First-principles data

Hf2Ge (I4/mcm, tetragonal) | HISS | volume of the unit cell (12 atoms) 230.2 Å³ | volume per atom 19.18 Å³
ordered Si1.5Ge0.5C (Cm, monoclinic) | GFN1-xTB (tight binding) | volume of the conventional unit cell (24 atoms) 348.8 Å³
SrMg2Sb2O8 (R-3, rhombohedral) | MACE-MPA-0 (machine-learned potential) | conventional cell volume (hexagonal axes) 546.6 Å³ | number of formula units Z 3 | volume per atom 14.01 Å³
K2H6PbO6 (R-3, rhombohedral) | PBEsol (remark: doubtful: it relaxed to a cell whose proportions differ from the given one's by over 8%) | unit cell volume (hexagonal axes) 484.0 Å³ | number of formula units Z 3 | volume per atom 10.75 Å³
CaYAgGe (C2/m, monoclinic) | PBE | volume of the conventional unit cell (Z = 4) 402.9 Å³ | volume per atom 25.18 Å³
BeCdZnTe3 (P3m1) | PET-OMAD-S (machine-learned potential) | cell volume 167.9 Å³ | number of atoms in the cell 6
Zr2CO (R-3m, rhombohedral) | HSE06 | volume of the unit cell (hexagonal axes) 149.8 Å³ | number of atoms in the cell 12
ThRhP (F-43m, cubic) | r2SCAN+SOC | cell volume V 262.1 Å³ | number of atoms in the cell 12